Computed values

WVS₄ (Pmma) by rev-vdW-DF2 -> volume of the unit cell 210.0 Å³, number of formula units Z 2, volume per atom 17.50 Å³
SrCa₃Cd₂O₆ (C2) by r²SCAN -> conventional cell volume (24 atoms) 336.7 Å³
zinc-blende MgSe (F4̄3m) by PBEsol+D4 -> unit cell volume (8 atoms) 205.8 Å³
CaAg₂S₂ (I4/mmm) by r²SCAN -> cell volume V (Z = 2) 203.7 Å³, volume per atom 20.37 Å³
HfTaB₄ (Immm) by HSE06 -> unit cell volume (Z = 2) 113.1 Å³
Pd₅Sn (C2/m) by MS1 -> unit cell volume 183.8 Å³, number of atoms in the cell 12
FeIn2Te4 (Cm) by r²SCAN -> conventional cell volume 1450 Å³, number of formula units Z 6, volume per atom 34.52 Å³
AcUHfO6 (P-31c) by r2SCAN+U -> unit cell volume (18 atoms) 291.6 Å³
Li₂MgTl (Fm3̄m) by PBE -> unit cell volume (Z = 4) 310.1 Å³
RhGaS (Pmn2₁) by r²SCAN -> unit cell volume 97.37 Å³, number of atoms in the cell 6
CrAl (Pm3̄m) by LAK (remark: not the ground state) -> volume of the conventional unit cell 28.56 Å³, number of atoms in the cell 2
TaMo₄ (I4/m) by SevenNet-0 (machine-learned potential) -> volume of the conventional unit cell (Z = 2) 163.8 Å³
IrCu11 (P-62m) by BEEF-vdW -> volume of the unit cell (Z = 1) 150.9 Å³
Pt₄GeSi₃ (Pm) by PET-OMAD-S (machine-learned potential) -> unit-cell volume (8 atoms) 121.5 Å³
CaCoRuGe2 (I-4m2) by HISS -> unit-cell volume (10 atoms) 168.7 Å³
Pt₂Ge₃ (Pnma) by r2SCAN+rVV10 -> cell volume 347.6 Å³, number of atoms in the cell 20
SrCa₂SbN (P4/mmm) by r²SCAN -> volume of the unit cell (Z = 1) 122.7 Å³
K₃ScBr₆ (P2₁/c) by r2SCAN+rVV10 -> unit-cell volume (Z = 2) 658.8 Å³, volume per atom 32.94 Å³
In₃AlN₄ (C2/m) by PET-OMat-S (machine-learned potential) -> unit-cell volume 383.7 Å³, number of formula units Z 4, volume per atom 11.99 Å³
NaCa2AgBr6 (R3) by r²SCAN -> cell volume V (hexagonal axes) 912.3 Å³, number of formula units Z 3
BaGeAs (P6̄m2) by r2SCAN+rVV10 -> volume of the conventional unit cell (Z = 1) 85.95 Å³
Sn₄Cd₄Te₃Se₅ (Cmm2) by rev-vdW-DF2 -> volume of the conventional unit cell 985.9 Å³, number of atoms in the cell 32
fcc Pd by LDA -> conventional cell volume (4 atoms) 56.43 Å³
BaB₂ZrO₆ (R3̄) by PBEsol -> unit cell volume (hexagonal axes) 389.4 Å³, number of atoms in the cell 30, volume per atom 12.98 Å³